Simulation summary

We ran r²SCAN on CaZnGa3 in I4mm, No. 107 and found that its quadrupole coupling size (Zn) is 10.5 MHz and its highest NQR line (Zn) is 3.14 MHz.
We ran MACE-MPA-0 (machine-learned potential) on SrPbMo2O8 in I-4 and found that its elastic constant C44 is 25.62 GPa, its Poisson's ratio (Hill average) is 0.333, its longitudinal speed of sound in a polycrystal is 4.311 km/s, its transverse speed of sound in a polycrystal is 2.158 km/s and its elastic Debye temperature is 288.7 K.
We ran r²SCAN with spin–orbit coupling on valence-band holes in SrAu2SnSe4 in I222, No. 23 (remark: The undoped crystal's own electrons and holes change the coefficient by 10 μV/K or more up to 10¹⁸ per cm³ at 900 K, and the second set's often at heavier doping and lower temperature too. Those values hang on the gap, and on giving electrons and holes the same relaxation time. r2SCAN usually makes a gap too narrow. HSE06 gives these bands a gap of 1.28 eV) and found that its Seebeck coefficient at 600 K (doping 1e+18 per cm³) is 540 μV/K, its Seebeck coefficient at 600 K (doping 1e+19 per cm³) is 343 μV/K, its Seebeck coefficient at 600 K (doping 1e+20 per cm³) is 157 μV/K and its Seebeck coefficient at 600 K (doping 1e+21 per cm³) is 35 μV/K.
When VMo2Rh9 in P4/mmm is calculated with r²SCAN, the interband ε2 (0.5 eV) is 45, the interband ε2 (0.75 eV) is 72, the interband ε2 (1 eV) is 97, the interband ε2 (1.25 eV) is 79, the interband ε2 (1.5 eV) is 66 and the interband ε2 (2 eV) is 65.
When Pb2SnSTeSe in Cm, No. 8 is calculated with optPBE-vdW, the volume is 30.9 Å³ per atom.
When TiW2Ni in Pmm2, No. 25 is calculated with r²SCAN (remark: the magnetic order is undecided), the largest atomic moment is 0.27 μB, the magnetisation is 0.00 T, the size of the spin polarisation at Fermi level is 0.00 % and the lead of parallel spins over the best other order is 0.0 meV per magnetic atom.
We ran r²SCAN+rVV10 on the Pm-3m CoGa (110)/Fm-3m lead sulfide (100) interface and found that its shortest distance across is 2.29 Å and its interface dipole is 1.50 eV.
We ran r²SCAN+rVV10 on Pt3Se4 in R-3m, No. 166 and found that its formation energy is -0.39 eV per atom.
When electrons in CH3NH3AsO2·H2O in P21 is calculated with r²SCAN with spin–orbit coupling, the Seebeck coefficient at 600 K (doping 1e+18 per cm³) is -714 μV/K, the Seebeck coefficient at 600 K (doping 1e+19 per cm³) is -516 μV/K, the Seebeck coefficient at 600 K (doping 1e+20 per cm³) is -319 μV/K and the Seebeck coefficient at 600 K (doping 1e+21 per cm³) is -135 μV/K.
We ran r²SCAN on TiCoIrGe in I-4m2, No. 119 and found that its unscreened plasma energy of free electrons is 2.47 eV, its least unscreened plasma energy over polarisations is 1.66 eV, its lowest plasmon is 19.75 eV, its sunlight absorbed by an opaque piece is 44 %, its daylight through a 10 nm film is 16 % and its width of hyperbolic range is 0.00 eV.
We ran r²SCAN+U on Ca4Y2Al7Cr2SiO24 in P1 and found that its energy above hull is 49 meV/atom and its density is 3.98 g/cm³.
When Tb2O2Te in I4/mmm, No. 139 is calculated with r²SCAN shifted to the HSE06 gap (remark: 4f levels left out), the calculated onset above band gap is 1.19 eV, the onset of direct absorption at 10 per μm is 3.11 eV, the direct absorption at 589 nm is 0.00 per μm and the efficiency of an ideal solar cell 0.5 μm thick by direct absorption is 2.6 %.
We ran r²SCAN shifted to the HSE06 gap on RbGa2P5O16 in Pc and found that its refractive index at 589 nm (at 24° from c) is 1.57, its refractive index at 589 nm (at 46° from a) is 1.58 and its refractive index at 589 nm (along b) is 1.59.
We ran r²SCAN with HSE06 band edges on a C-on-O substitution in RbTmO2 in R-3m, No. 166 (in the growth limit that most favours this defect) (remark: further charges may be stable) and found that its formation energy with Fermi level at valence band top (charge +4) is -3.60 eV, its formation energy with Fermi level at valence band top (charge +1) is 2.93 eV, its formation energy with Fermi level at valence band top (charge 0) is 5.01 eV, its formation energy with Fermi level at valence band top (charge -1) is 8.51 eV and its formation energy with Fermi level at valence band top (charge -2) is 12.74 eV.
When BaTiAs2S8 in P-3, No. 147 is calculated with optB88-vdW (remark: doubtful: it includes the strain energy of another functional's geometry), the formation energy is -0.82 eV per atom.
We ran r²SCAN on delafossite CuGaO2 in R-3m, No. 166 and found that its highest polar longitudinal frequency is 755 cm-1.